## Nb4CuSn2Si (I4/mcm), He interstitial defect (He_i)
r2SCAN results
interstitial helium binding energy: -2.96 eV
volume occupied by a single inserted He atom: 8.5 Å^3
change in total cell magnetisation on addition of one helium atom: 0.00 μ_B

## Ti2MoAl (P4/mmm), interstitial He
r2SCAN results
interstitial helium binding energy: -3.19 eV
volume occupied by a single inserted He atom: 7.3 Å^3
change in total cell magnetisation on addition of one helium atom: 0.00 μ_B